When WCu3Se5 in #113 is calculated with r2SCAN+rVV10, the unit cell volume (Z = 4) is 815.8 Å³. We ran r²SCAN on SnCdTl2S4 in #51 and found that its conventional cell volume is 387.8 Å³ and its number of atoms in the cell is 16. When C18H12CuS12 in #2 is calculated with LDA, the volume of the unit cell (43 atoms) is 487.5 Å³ and the volume per atom is 11.34 Å³. We ran HSE06 on CsIF6 in #166 and found that its volume of the unit cell (hexagonal axes, 24 atoms) is 517.2 Å³.